Simulation summary

[r2SCAN+SOC] hexagonal Ba₃(BO₃)P (space group P6₃/mmc, hexagonal): valence-band spin splitting Δ_v = 0.00 meV, spin-splitting parameter α of the valence band = 0.00 eV Å, spin-orbit-induced spin splitting in the conduction band = 0.00 meV, k-linear conduction-band spin-splitting coefficient = 0.00 eV Å
[r2SCAN+SOC] orthorhombic Rb₂Ag₂GeSe₄ (space group Fddd, orthorhombic): valence-band spin splitting Δ_v = 0.00 meV, spin-splitting parameter α of the valence band = 0.00 eV Å, spin-orbit-induced spin splitting in the conduction band = 0.00 meV, k-linear conduction-band spin-splitting coefficient = 0.00 eV Å
[r2SCAN+SOC] orthorhombic Al₅Sb₃Se₃ (space group Pmm2, orthorhombic): valence-band spin splitting Δ_v = 8 meV, spin-splitting parameter α of the valence band = 0.48 eV Å, spin-orbit-induced spin splitting in the conduction band = 0.00 meV
[r2SCAN+SOC] Bi3AlSb2O11 (space group Pc): valence-band spin splitting Δ_v = 0.00 meV, spin-orbit-induced spin splitting in the conduction band = 52 meV, k-linear conduction-band spin-splitting coefficient = 0.33 eV Å